Formula  Symmetry  Functional  Remark  Result
KSnSbO₃  P2₁3, No. 198  r2SCAN meta-GGA  -  magnetic moment 0.00 μB/formula unit
Mg₃In₂Se₆  Cc, No. 9  r2SCAN meta-GGA  -  magnetic moment 0.00 μB per formula unit
Hf₂Ti₂Mn₃Ir  Pmmm, No. 47  DFT-LDA  another spin order may be lower  total magnetic moment 0.56 μB/formula unit
TiTe2  Pa-3  HSE03  another spin order may be lower  total magnetic moment per formula unit 2.00 μB
SrAg3As2  C2/m  r2SCAN meta-GGA  -  magnetic moment per formula unit 0.00 μB
Ba₂H₂Te  I4/mmm, No. 139  r²SCAN+rVV10  -  total magnetic moment per formula unit 0.00 Bohr magnetons
Y₂NiIr  Fm3̄m, No. 225  r2SCAN meta-GGA  -  net moment per formula unit 0.00 μB
scheelite-type LiSmMo₂O₈  I4̄, No. 82  HSE06 hybrid DFT  4f moments left out  total magnetic moment 0.00 μB per formula unit